Computed values

r2SCAN and r2SCAN+rVV10 predicts that MgCdGe₂As₄ [No. 82] (remark: signs depend on the cell's orientation) has an ionic contribution to the Pockels coefficient r63 of 0.89 pm/V, an ionic contribution to the Pockels coefficient r41 of 0.81 pm/V, an ionic contribution to the Pockels coefficient r13 of 0.00 pm/V and an ionic contribution to the Pockels coefficient r51 of -0.01 pm/V. r²SCAN gives MgZn₃O₄ [No. 31] (remark: signs depend on the cell's orientation) an ionic contribution to the Pockels coefficient r33 of -0.56 pm/V, an ionic contribution to the Pockels coefficient r13 of 0.51 pm/V, an ionic contribution to the Pockels coefficient r23 of 0.51 pm/V, an ionic contribution to the Pockels coefficient r42 of 0.27 pm/V and an ionic contribution to the Pockels coefficient r51 of 0.25 pm/V. r²SCAN predicts that Zn₃ScAlO₆ [No. 160] (remark: signs depend on the cell's orientation) has an ionic contribution to the Pockels coefficient r13 of -0.13 pm/V, an ionic contribution to the Pockels coefficient r51 of -0.01 pm/V, an ionic contribution to the Pockels coefficient r22 of -0.23 pm/V and an ionic contribution to the Pockels coefficient r33 of -0.15 pm/V. r²SCAN predicts that silicon dioxide [No. 122] (remark: signs depend on the cell's orientation) has an ionic contribution to the Pockels coefficient r41 of -0.16 pm/V and an ionic contribution to the Pockels coefficient r63 of -0.10 pm/V. r2SCAN and r2SCAN+rVV10 predicts that ZnAl₂TeSe₃ [No. 1] (remark: signs depend on the cell's orientation) has an ionic contribution to the Pockels coefficient r41 of -0.27 pm/V, an ionic contribution to the Pockels coefficient r52 of -0.27 pm/V, an ionic contribution to the Pockels coefficient r63 of -0.13 pm/V, an ionic contribution to the Pockels coefficient r11 of -0.20 pm/V, an ionic contribution to the Pockels coefficient r53 of -0.18 pm/V and an ionic contribution to the Pockels coefficient r23 of -0.04 pm/V. r²SCAN predicts that ZnBe₃Te₄ [No. 215] (remark: signs depend on the cell's orientation) has an ionic contribution to the Pockels coefficient r41 of 0.50 pm/V. r²SCAN predicts that half-Heusler HfCoSb [No. 216] (remark: signs depend on the cell's orientation) has an ionic contribution to the Pockels coefficient r41 of -0.95 pm/V. r2SCAN and r2SCAN+rVV10 predicts that Ag3NbTe4 [P-43m] (remark: signs depend on the cell's orientation) has an ionic contribution to the Pockels coefficient r41 of -0.41 pm/V. r²SCAN predicts that La₂Cu₂O₂TeSe [No. 99] (remark: signs depend on the cell's orientation) has an ionic contribution to the Pockels coefficient r51 of 1.17 pm/V, an ionic contribution to the Pockels coefficient r33 of 0.65 pm/V and an ionic contribution to the Pockels coefficient r13 of -0.45 pm/V.